Simulation summary

Compound, Symmetry, Case, Functional, Remark, Result
m-ZrO₂, -, nearest-neighbor Vac_{Zr}–Hf_{Zr} pair, HSE, the host may rearrange around Hf_Zr–v_Zr(0); Hf_Zr–v_Zr can rearrange into a lower defect; shallow levels aren't counted, most positive stable charge state 0 e
2H-WSe₂, "P6₃/mmc, No. 194", nearest-neighbor Nb_{W}–N_{Se} pair, HSE, shallow levels aren't counted, most positive stable charge state 0 e; most negative thermodynamically stable charge state -2 e
tetragonal rutile SnO₂, -, nearest-neighbor Hᵢ–Vac_{Sn} pair, HSE, v_Sn–H_i(+1) can rearrange into a lower defect; the host may rearrange around v_Sn–H_i(+1); v_Sn–H_i can rearrange into a lower defect; shallow levels aren't counted, most positive stable charge state 1 e
β-SiC, -, nearest-neighbor Vac_{Si}–B_{C} pair, HSE, B_C–v_Si(+1) can rearrange into a lower defect; shallow levels aren't counted, most positive stable charge state 1 e
quartz (SiO₂), "P3₂21, No. 154", nearest-neighbor N_{O}–Al_{Si} pair, HSE, the host may rearrange around Al_Si–N_O(+2); shallow levels aren't counted, most positive stable charge state 2 e
zinc-blende GaAs, -, nearest-neighbor O_{As}–Cu_{Ga} pair, HSE, shallow levels aren't counted, most positive stable charge state 0 e; most negative thermodynamically stable charge state -1 e
hexagonal BN, -, Vac_{B}, HSE, v_B can rearrange into a lower defect; shallow levels aren't counted, most positive stable charge state 0 e
wurtzite ZnO, -, nearest-neighbor Hᵢ–In_{Zn} pair, HSE, shallow levels aren't counted, most positive stable charge state 2 e; most negative thermodynamically stable charge state 0 e
baddeleyite-type HfO₂, -, nearest-neighbor Zr_{Hf}–Si_{Hf} pair, HSE, shallow levels aren't counted, most positive stable charge state 1 e